Q: What does r²SCAN+rVV10 shifted to the HSE06 gap give for C4H6N2O4S (P-1)?
A: The refractive index at 589 nm for light polarized at 46° to b is 1.55, the 589 nm refractive index for polarization 17° off the c-axis is 1.81 and the refractive index at 589 nm for light polarized at 37° to a is 1.85.

Task: estimate the r²SCAN+rVV10 result for Y4BiAsTe2 (P2/m).
Answer: bismuth electric field gradient (V_zz) 2.92 ×10²¹ V/m², Bi-site field-gradient asymmetry parameter 0.06, absolute value of the nuclear quadrupole coupling constant of bismuth 29.7 MHz, highest-frequency Bi NQR line 4.96 MHz, arsenic electric field gradient (V_zz) -1.04 ×10²¹ V/m² and As-site field-gradient asymmetry parameter 0.83

Q: What does r²SCAN with HSE06 band edges give for Br on O's site in K2(OH)Br (P21/m) (in the growth that favours it most)?
A: The formation energy for E_F in the middle of the band gap is 3.12 eV.

Q: What does r2SCAN give for a lead substitutional on magnesium in MgWPt2 (P4/mmm) (substitution level 1/8) (remark: doubtful)?
A: The substitution energy E_sub is 2.05 eV.

Task: estimate the r²SCAN+rVV10 result for amorphous Hf70Sr19Zr11 oxide (remark: a learned potential made the glass).
Answer: κ_min (Cahill-Pohl, 300 K) 0.84 W/mK, glass-limit thermal conductivity from Cahill's formula for T ≫ Θ_D 0.91 W/mK, speed of sound (longitudinal) 4.61 km s⁻¹ and transverse sound velocity 2.38 km s⁻¹

Task: estimate the r2SCAN result for ScCo2CP (Cmcm).
Answer: maximum ρλ over the transport axes 16.0 ×10⁻¹⁶ Ω m² and spin polarization of the current 3 %

Q: What does r2SCAN give for Y3Sn2Si2 (C2/m)?
A: The closest Si–Si contact distance is 2.41 angstrom, the minimum Sn–Si interatomic distance is 2.65 angstrom and the minimum Y–Si interatomic distance is 2.94 angstrom.

Q: What does DD-RSH-CAM give for gold in an interstitial position in alpha-quartz SiO2 (P3221) (remark: further charges may be stable)?
A: The (3+/2+) triple donor level above the valence band is 0.29 eV, the (3+/2+) triple donor level below the conduction band is 10.65 eV, the (2+/+) double donor level above the valence band is 2.49 eV, the (2+/+) double donor level below the conduction band is 8.46 eV, the (+/-) transition level above the valence band is 7.40 eV and the (+/-) transition level below the conduction band is 3.54 eV.

Q: What does r2SCAN give for Ti5Pt2Cu3In3Sn2 (Cm)?
A: The net magnetic moment μ is 0.00 μ_B/atom.

Q: What does r²SCAN+rVV10 give for the ScAuSn (100)/BaSnO3 (100) interface?
A: The work of separation per unit area is 2.24 J m⁻², the d_min (film–substrate) is 2.01 angstrom and the dipole-induced potential shift at the interface is 0.566 eV.

Task: estimate the r2SCAN result for CsRbZn8Sb2Te6O32 (P-1).
Answer: atomic volume 13.2 A^3/atom

Task: estimate the r2SCAN result for SrIn6 (P4/nbm).
Answer: modulus of rigidity 15.5 GPa, elastic modulus 41.0 GPa, transverse contraction ratio 0.32, ρ 6.50 g/cm^3, bulk modulus B 38.4 GPa and universal anisotropy index (5G_V/G_R + K_V/K_R − 6) 2.7

Task: estimate the vdW-DF3-opt2 result for Ca2CdPSb (Cmc21) (+0.5% uniaxial strain along [100]).
Answer: theoretical E_g (direct) 0.723 eV

Q: What does r²SCAN+rVV10 with HSE06 band edges give for the mercury vacancy in MgHgZn2Se4 (I-42m) (under the most favorable growth conditions for the defect) (remark: further charges may be stable)?
A: The formation energy for E_F in the middle of the band gap is 1.54 eV.

Q: What does PBEsol give for Zr4N (Cmce)?
A: The density of states within about 0.2 eV of the Fermi energy is 0.767 states/eV per atom.

Q: What does r2SCAN give for CoAlB3O7(OH) (Fmm2)?
A: The modulus of rigidity is 170 GPa and the elastic modulus is 417 GPa.

Q: What does HSE06 give for Tl3CeY2Se6 (C2/m)?
A: The theoretical minimum direct band gap is 2.30 eV.

Task: estimate the r2SCAN result for the (11-2) Fe13Si2 surface (P-1).
Answer: workfunction 4.76 eV

Q: What does r2SCAN give for Sc3Ir4Al (Pmmm)?
A: The width of the hyperbolic region is 0.03 eV and the average interband contribution to Im(ε) in the 800–2500 nm range is 57.

Task: estimate the r2SCAN result for Y5PS5 (C2/m).
Answer: 400–700 nm absorption cross section per volume of a sphere in water in the small-particle limit 7.1 μm²/μm³ and 700–1350 nm absorption cross section per volume of a sphere in water in the small-particle limit 28 μm²/μm³

Task: estimate the r2SCAN result for the (11-20) surface of RhCo5Ni (R3m) (5.0 Å film).
Answer: surface energy per unit area 2.42 J m⁻²

Q: What does PET-MAD-S 1.6 (machine-learned potential) give for CaRh3SiGe (P-6m2)?
A: The lowest optical phonon frequency at Γ (imaginary shown as negative) is 95.00 cm^-1.

Q: What does r2SCAN give for MgZnGeO4 (Imma)?
A: The formation energy relative to the convex hull is 33 meV atom⁻¹, the E_coh per atom is 4.77 eV per atom and the ρ is 5.28 g/cm^3.

Q: What does DSH give for VNO2F6 (Cmmm) (pressure: 4 GPa)?
A: The theoretical band gap is 7.82 eV.

Q: What does r²SCAN+rVV10 give for Te2O3F2 (P-1)?
A: The minimum Te–O interatomic distance is 1.89 angstrom and the minimum Te–F interatomic distance is 1.94 angstrom.

Task: estimate the r2SCAN result for NbP4O12 (C2/c).
Answer: Néel transition temperature 1.5 K, MFA critical temperature T_c 2.8 K, paramagnetic Curie temperature θ_p -1.3 K, bandwidth of spin-wave excitations 2.0 meV, speed of the fastest magnons 0.94 km s⁻¹ and minimum spin-wave velocity 0.25 km s⁻¹

Q: What does r²SCAN+rVV10 give for Sr5CrN5 (C2/m)?
A: The LTC in the direction of easiest heat flow at room temperature from the phonon Boltzmann equation at the r2SCAN level is 4.90 W/mK.

Q: What does r2SCAN give for Ba3Y2WO9 (Immm)?
A: The theoretical minimum direct band gap with spin-orbit coupling is 2.38 eV.

Q: What does r2SCAN give for the (102) Ba2Si3O8 surface (P21) (2 Ba termination above 2 O and 2 O, from the bulk band edges)?
A: The VBM depth below vacuum is 4.30 eV.

Task: estimate the r2SCAN result for CaRuRhB2 (I-4m2).
Answer: absolute value of the nuclear quadrupole coupling constant of ruthenium 142 MHz, highest-frequency Ru NQR line 42.5 MHz, rhodium electric field gradient (V_zz) 11.8 ×10²¹ V/m², Rh-site field-gradient asymmetry parameter 0.00, boron electric field gradient (V_zz) 1.68 ×10²¹ V/m² and B-site field-gradient asymmetry parameter 0.23

Task: estimate the HSE06+BSE result for Hf2TiSiO8 (P2/m) (pressure: 6 GPa).
Answer: binding energy E_b of the lowest-energy direct exciton 0.529 eV and refractive index at 589 nm including excitonic effects 2.200

Task: estimate the r2SCAN result for Ni3Ir13 (Amm2).
Answer: net magnetic moment μ 0.00 μ_B/atom